Task: estimate the r2SCAN with spin–orbit coupling result for conduction-band electrons in RuSi₄P₄ (P1).
Answer: thermopower S with 1e+18 carriers/cm³ at 900 K -696 μV/K, thermopower S with 1e+19 carriers/cm³ at 900 K -499 μV/K, thermopower S with 1e+20 carriers/cm³ at 900 K -307 μV/K and thermopower S with 1e+21 carriers/cm³ at 900 K -146 μV/K

Q: What does r2SCAN with spin–orbit coupling give for holes in SD-Li₂PO₂N (remark: The holes are so heavy that they may hop rather than move in bands, which the calculation assumes)?
A: The thermopower S with 1e+18 carriers/cm³ at 900 K is 911 μV/K, the thermopower S with 1e+19 carriers/cm³ at 900 K is 712 μV/K, the thermopower S with 1e+20 carriers/cm³ at 900 K is 514 μV/K and the thermopower S with 1e+21 carriers/cm³ at 900 K is 315 μV/K.

Task: estimate the HSE06 with spin–orbit coupling result for holes in Rh₃YSi₂ (P6/mmm).
Answer: thermopower S with 1e+18 carriers/cm³ at 900 K -6 μV/K, thermopower S with 1e+19 carriers/cm³ at 900 K -6 μV/K, thermopower S with 1e+20 carriers/cm³ at 900 K -6 μV/K and thermopower S with 1e+21 carriers/cm³ at 900 K -4 μV/K

Q: What does HSE06 with spin–orbit coupling give for holes in PbHgNa₂ (F4̄3m)?
A: The thermopower S with 1e+18 carriers/cm³ at 900 K is -65 μV/K, the thermopower S with 1e+19 carriers/cm³ at 900 K is -65 μV/K, the thermopower S with 1e+20 carriers/cm³ at 900 K is -59 μV/K and the thermopower S with 1e+21 carriers/cm³ at 900 K is 29 μV/K.

Task: estimate the HSE06 result for conduction-band electrons in PbCuDy (P6₃mc).
Answer: thermopower S with 1e+18 carriers/cm³ at 900 K -26 μV/K, thermopower S with 1e+19 carriers/cm³ at 900 K -26 μV/K, thermopower S with 1e+20 carriers/cm³ at 900 K -27 μV/K and thermopower S with 1e+21 carriers/cm³ at 900 K -31 μV/K

Q: What does HSE06 with spin–orbit coupling give for holes in C₆H₄Cu₂N₄S₂ (P2₁/c)?
A: The thermopower S with 1e+18 carriers/cm³ at 900 K is 764 μV/K, the thermopower S with 1e+19 carriers/cm³ at 900 K is 566 μV/K, the thermopower S with 1e+20 carriers/cm³ at 900 K is 369 μV/K and the thermopower S with 1e+21 carriers/cm³ at 900 K is 180 μV/K.

Task: estimate the HSE06 with spin–orbit coupling result for holes in Sr4AsNTe (Cmcm).
Answer: thermopower S with 1e+18 carriers/cm³ at 900 K 643 μV/K, thermopower S with 1e+19 carriers/cm³ at 900 K 451 μV/K, thermopower S with 1e+20 carriers/cm³ at 900 K 261 μV/K and thermopower S with 1e+21 carriers/cm³ at 900 K 104 μV/K

Task: estimate the HSE06 with spin–orbit coupling result for holes in C4H12CaO10 (P-1) (remark: The holes are so heavy that they may hop rather than move in bands, which the calculation assumes).
Answer: thermopower S with 1e+18 carriers/cm³ at 900 K 756 μV/K, thermopower S with 1e+19 carriers/cm³ at 900 K 557 μV/K, thermopower S with 1e+20 carriers/cm³ at 900 K 358 μV/K and thermopower S with 1e+21 carriers/cm³ at 900 K 154 μV/K